DFT results

| Compound | Space group | Theory | Remark | Result |
|---|---|---|---|---|
| intermetallic SrCu9Zn2 | I4_1/amd | r²SCAN | - | volume of the conventional unit cell 673.0 Å³; number of atoms in the cell 48; volume per atom 14.02 Å³ |
| intermetallic W2Cu5Pt7Ni2 | I-42m | EAM (force field) | doubtful: it relaxed to a cell whose proportions differ from the given one's by over 8% | unit cell volume 431.5 Å³; number of formula units Z 2; volume per atom 13.48 Å³ |
| ZnAl4Sb4S | R3m | GGA-PBEsol | - | cell volume V (hexagonal axes) 820.1 Å³; number of atoms in the cell 30 |
| intermetallic KLiBe2Bi2 | P-3m1 | r²SCAN | - | unit cell volume 140.2 Å³; number of formula units Z 1 |
| Ag2ZrSSe2 | Cmc21 | r²SCAN | - | unit cell volume 612.4 Å³; number of atoms in the cell 24 |
| tetragonal silver indium sulfide | - | HISS | - | volume of the unit cell (16 atoms) 391.5 Å³ |
| ordered Sr2PI0.5Br0.5 | R-3m | r2SCAN+rVV10 | - | unit cell volume (hexagonal axes, 24 atoms) 785.0 Å³ |
| TaWMo10 | I4/mmm | GGA-PBEsol | - | conventional cell volume 373.2 Å³; number of formula units Z 2; volume per atom 15.55 Å³ |
| magnesium zinc oxide MgZn2O3 | Imm2 | HSE | - | conventional cell volume 142.7 Å³; number of atoms in the cell 12 |
| H2Zn2SiO5 | Imm2 | r²SCAN | - | unit cell volume (Z = 4) 460.1 Å³ |
| SbTe2Se6 | P-1 | r2SCAN+rVV10 | - | unit cell volume 560.5 Å³; number of atoms in the cell 18 |
| HfPdGa | P-6m2 | r²SCAN | - | cell volume V (Z = 1) 50.61 Å³; volume per atom 16.87 Å³ |
| Sr4TaO6 | P4/mmm | r²SCAN | - | volume of the unit cell 352.4 Å³; number of atoms in the cell 22 |
| La2SnS5 | Pbam | GGA-PBE | - | unit-cell volume (Z = 2) 365.9 Å³ |
| barium lead telluride BaPb3Te4 | Cmmm | r2SCAN+rVV10 | - | unit cell volume 583.4 Å³; number of atoms in the cell 16; volume per atom 36.46 Å³ |
| ordered Ga0.75Al0.25As0.25Sb0.75 | R3m | r²SCAN | - | unit cell volume (hexagonal axes) 660.4 Å³; number of atoms in the cell 24; volume per atom 27.52 Å³ |